First-principles data

formula & space group & method & result \\
\hline
CrMnPtZn & F-43m & r²SCAN & volume of the unit cell 227.7 Å³; number of atoms in the cell 16; volume per atom 14.23 Å³ \\
Li7Au2N3 & R-3m, #166 & r²SCAN & unit-cell volume (hexagonal axes, Z = 3) 414.4 Å³ \\
FeCu7 & Fm-3m & r²SCAN & conventional cell volume 372.9 Å³; number of formula units Z 4; volume per atom 11.65 Å³ \\
Zn2SiS4 & I-4 & r2SCANh & volume of the unit cell 280.4 Å³; number of atoms in the cell 14; volume per atom 20.03 Å³ \\